Simulation summary

| formula | space group | method | E$_{f}$ [eV per atom] |
|---|---|---|---|
| BiTh | No. 63 | r2SCAN | -0.67 |
| Pd$_{3}$S$_{4}$Cl$_{2}$ | No. 2 | rev-vdW-DF2 | -0.39 |